Formula  Symmetry  Case  Method  Remark  Result
scandium(III) telluride  P-31c  holes in the valence band  r2SCAN + SOC  The undoped crystal's own electrons and holes change the coefficient by 10 μV/K or more up to 10¹⁸ per cm³ at 300 K, up to 10¹⁹ at 600 K and up to 10²⁰ at 900 K, and the second set's often at heavier doping and lower temperature too. Those values hang on the gap, and on giving electrons and holes the same relaxation time. r2SCAN usually makes a gap too narrow. HSE06 gives these bands a gap of 0.54 eV  Seebeck coefficient S at T = 600 K and doping concentration 1e+18 cm⁻³ 140 μV K⁻¹; Seebeck coefficient S at T = 600 K and doping concentration 1e+19 cm⁻³ 167 μV K⁻¹; Seebeck coefficient S at T = 600 K and doping concentration 1e+20 cm⁻³ 101 μV K⁻¹
ordered Sr0.5Ca0.5Te  P63/mmc  -  DFT-HSE06  -  computed direct band gap 2.94 eV; computed band gap with SOC 2.01 eV; computed min. direct gap (incl. SOC) 2.81 eV
ordered GeTe0.75Se0.25  R3m  -  r2SCAN + SOC  The undoped crystal's own electrons and holes change the coefficient by 10 μV/K or more up to 10¹⁹ per cm³ at 600 K and up to 10²⁰ at 900 K, and the second set's often at heavier doping and lower temperature too. Those values hang on the gap, and on giving electrons and holes the same relaxation time. r2SCAN usually makes a gap too narrow. HSE06 gives these bands a gap of 0.42 eV  Seebeck coefficient S_a of the undoped material at 300 K 324 μV K⁻¹; Seebeck coefficient S_a of the undoped material at 600 K 202 μV K⁻¹; Seebeck coefficient S_a of the undoped material at 900 K 156 μV K⁻¹; undoped c-axis Seebeck coefficient at 300 K -56 μV K⁻¹; undoped c-axis Seebeck coefficient at 600 K 11 μV K⁻¹; undoped c-axis Seebeck coefficient at 900 K 23 μV K⁻¹
CdRb2SiS4  Fddd  -  r2SCAN+rVV10  -  closest Si–S contact distance 2.15 Å; closest Cd–S contact distance 2.51 Å; closest Rb–S contact distance 3.44 Å
Fe2Ca2Si2N  C2/m  -  DFT-r2SCAN  -  principal component of the electric field gradient at the silicon site 2.84 ×10²¹ V/m²; asymmetry parameter of the electric field gradient at Si 0.53; principal component of the electric field gradient at the nitrogen site -1.96 ×10²¹ V/m²; asymmetry parameter of the electric field gradient at N 0.55; modulus of the nitrogen nuclear quadrupole coupling e²Qq/h 0.966 MHz; maximum nitrogen nuclear quadrupole resonance (NQR) frequency 0.857 MHz
NiSr2O4  Fd-3m  -  r2SCAN+U  -  μ_Ni 2.02 μB; μ_O 0.40 μB
Zr2TiV2N5  R3m  uniaxial strain ∥ [0001]: -1.5%  DFT-r2SCAN  -  a 3.108 Å; unit cell dimension c 36.42 Å; mass density 6.576 g cm⁻³; mean nearest-neighbor separation 2.141 Å; shortest V–X distance (X in the first shell) 2.109 Å; longest V bond length in the first coordination shell 2.138 Å
tetragonal SrZrO3  I4/mcm  -  DFT-r2SCAN  -  closest Zr–O contact distance 2.09 Å; closest Sr–O contact distance 2.61 Å
LiAg2VO4  I-42m  -  DFT-r2SCAN  -  mass density 5.33 g cm⁻³; ΔE vs. competing phases 30 meV/atom; crystal binding energy relative to isolated atoms 4.58 eV/atom
Sn2BiTe4  Fdd2  -  r2SCAN+rVV10  -  product of resistivity and electron mean free path along the least favourable axis 78.6 ×10⁻¹⁶ Ω m²
Zn3GdN3  P63/mmc  -  DFT-r2SCAN  -  computed band gap E_g 0.92 eV
W8Cu3Bi4RbO32  P-1  -  DFT-r2SCAN  -  compression modulus 75 GPa
AlZn5Ag2Mg2  P4/mbm  -  DFT-r2SCAN  -  computed band gap E_g 0.00 eV
BPN3H9  P21/c  -  r2SCAN+rVV10 shifted to the HSE06 gap  -  absorption threshold for vertical transitions at α = 1 μm⁻¹ 6.80 eV; computed absorption threshold measured from the band-gap energy 0.18 eV; absorption threshold for vertical transitions at α = 10 μm⁻¹ 7.40 eV; coefficient of direct absorption for 589 nm light 0.00 per μm; ideal solar cell efficiency for a 0.5 μm thick absorber with direct absorption only 0.0 %
InY2N  Cmcm  -  DFT-r2SCAN  -  closest Y–N contact distance 2.42 Å; distance between nearest indium atoms 2.92 Å
WAlBaNaO6  P42/mmc  -  DFT-r2SCAN  -  compression modulus 180 GPa